Simulation summary

Formula & Space group & System & Functional & Remark & Result \\
\hline
monoclinic HfO₂ & No. 14 & Ca_{Hf}–Si_{Hf} complex & PBE0 & the host may rearrange around Ca_Hf–Si_Hf(0); the host may rearrange around Ca_Hf(0) & pair binding energy for Ca_{Hf}⁰ + Si_{Hf}⁰ → (Ca_{Hf}-Si_{Hf})⁰ (isolated defects minus complex) 1.41 eV \\
monoclinic ZrO₂ & - & Sr_{Zr}–Y_{Zr} complex & PBE0 & - & pair binding energy for Sr_{Zr}⁻² + Y_{Zr}⁻¹ → (Sr_{Zr}-Y_{Zr})⁻³ (isolated defects minus complex) -0.29 eV \\
c-Si & - & Al_{Si}–Pt_{Si} complex & DFT-HSE06 & - & pair binding energy for Al_{Si}⁻¹ + Pt_{Si}⁺² → (Al_{Si}-Pt_{Si})⁺¹ (isolated defects minus complex) 1.23 eV; pair binding energy for Al_{Si}⁻¹ + Pt_{Si}⁺¹ → (Al_{Si}-Pt_{Si})⁰ (isolated defects minus complex) 0.94 eV; pair binding energy for Al_{Si}⁻¹ + Pt_{Si}⁰ → (Al_{Si}-Pt_{Si})⁻¹ (isolated defects minus complex) 0.67 eV \\
theta-Al2O3 & C2/m & Ga on Al's site next to a vacancy of O & DFT-r2SCAN & Ga_Al–v_O(+2) has rearranged away from the named sites & pair binding energy for Ga_{Al}⁰ + V_{O}⁺² → (Ga_{Al}-V_{O})⁺² (isolated defects minus complex) 0.02 eV \\
A-La₂O₃ & - & Hᵢ–Oᵢ complex & DFT-HSE06 & - & pair binding energy for Hᵢ⁺¹ + Oᵢ⁰ → (Hᵢ-Oᵢ)⁺¹ (isolated defects minus complex) 0.00 eV; pair binding energy for Hᵢ⁺¹ + Oᵢ⁻² → (Hᵢ-Oᵢ)⁻¹ (isolated defects minus complex) 0.90 eV \\
molybdenite (MoS₂) & No. 194 & N_{S}–Se_{S} complex & DFT-HSE06 & N_S–Se_S(-1) has its parts in two layers & pair binding energy for EF at midgap (isolated defects minus complex) 0.03 eV; pair binding energy for EF at the CBM (isolated defects minus complex) 0.03 eV \\
β-Si₃N₄ & - & Al_{Si}–Oᵢ complex & DFT-HSE06 & - & pair binding energy for EF at the VBM (isolated defects minus complex) 0.50 eV; pair binding energy for neutral pair from neutral constituents (isolated defects minus complex) 0.52 eV \\